First-principles data

Q: What does HSEsol give for Rb8Na16Sb8Se31S (Cm)?
A: The cell volume V is 4004 Å³ and the number of atoms in the cell is 128.

Q: What does MACE-MPA-0 (machine-learned potential) give for MgZnSn₂P₄O₁₆ (C2/m)?
A: The volume of the conventional unit cell is 584.4 Å³ and the number of formula units Z is 2.

Task: estimate the DFT (r2SCAN) result for GaAlN₂ (Pmn2₁).
Answer: cell volume V 87.29 Å³, number of formula units Z 2 and volume per atom 10.91 Å³

Q: What does DFT (r2SCAN) give for HgGe₂O₅ (P1̄)?
A: The conventional cell volume is 187.7 Å³ and the number of formula units Z is 2.

Q: What does EAM (force field) give for TiCoCuAl (Pmm2) (remark: doubtful: it relaxed to a cell whose proportions differ from the given one's by over 8%)?
A: The conventional cell volume (Z = 1) is 57.09 Å³ and the volume per atom is 14.27 Å³.

Task: estimate the DFT (PBE) result for NiAs-type MgSe (P63/mmc).
Answer: volume of the conventional unit cell (4 atoms) 85.99 Å³

Q: What does hybrid DFT (HSE06) give for HfNbSn (I4/mmm)?
A: The unit cell volume (12 atoms) is 248.9 Å³ and the volume per atom is 20.75 Å³.

Task: estimate the r2SCAN+rVV10 result for AgZn₂AlTe₄ (I4̄2m).
Answer: unit-cell volume (16 atoms) 466.7 Å³ and volume per atom 29.17 Å³

Task: estimate the hybrid DFT (HSE06) result for TaMoPt₄ (Pmmm).
Answer: cell volume 91.72 Å³ and number of atoms in the cell 6

Task: estimate the DFT (r2SCAN) result for Pt₂Ag₃ (R3̄m).
Answer: cell volume (hexagonal axes) 242.7 Å³, number of formula units Z 3 and volume per atom 16.18 Å³

Q: What does HSE06+D3(BJ) give for Zn₆Te₅S (Cm)?
A: The volume of the conventional unit cell is 610.0 Å³ and the number of formula units Z is 2.

Task: estimate the DFT (r2SCAN) result for Ru₃PdAl₄ (Pmmm).
Answer: volume of the unit cell (8 atoms) 107.3 Å³

Q: What does PET-OMAD-S (machine-learned potential) give for AgZrPd2 (P63/mmc)?
A: The unit cell volume is 140.0 Å³, the number of formula units Z is 2 and the volume per atom is 17.50 Å³.

Q: What does DFT (r2SCAN) give for Ta2CuGa3 (P63/mmc)?
A: The unit cell volume (Z = 2) is 175.6 Å³.

Q: What does PET-OMat-S (machine-learned potential) give for NaCl-type manganese(II) telluride (remark: not the ground state)?
A: The volume of the unit cell (8 atoms) is 191.3 Å³ and the volume per atom is 23.91 Å³.

Q: What does DFT (r2SCAN) give for Zr₃Zn (P4/mmm)?
A: The cell volume is 84.20 Å³ and the number of formula units Z is 1.

Task: estimate the r2SCAN+rVV10 result for Zn₃InAsTe₃ (Pmm2).
Answer: conventional cell volume 225.1 Å³ and number of atoms in the cell 8

Q: What does DFT (PBEsol) give for AgCu₂AuSn₂ (I4mm)?
A: The cell volume V is 212.8 Å³ and the number of formula units Z is 2.

Q: What does DFT (r2SCAN) give for MnNiP (F-43m)?
A: The unit cell volume is 161.3 Å³ and the number of formula units Z is 4.

Task: estimate the hybrid DFT (HSE06) result for Pt₅Au (P4/mmm).
Answer: cell volume V (6 atoms) 93.26 Å³

Task: estimate the DFT (r2SCAN) result for Sc₆Ni₂Pd (Immm).
Answer: unit-cell volume (Z = 4) 693.0 Å³ and volume per atom 19.25 Å³

Q: What does PET-OMat-S (machine-learned potential) give for Ta2Mo3 (R-3m)?
A: The cell volume V (hexagonal axes, 15 atoms) is 249.8 Å³ and the volume per atom is 16.66 Å³.

Q: What does DFT-LDA give for γ-germanium monotelluride?
A: The unit cell volume (Z = 4) is 208.0 Å³.

Q: What does DFT (PBEsol) give for MnMoN (Pmn2₁)?
A: The unit cell volume is 64.80 Å³, the number of atoms in the cell is 6 and the volume per atom is 10.80 Å³.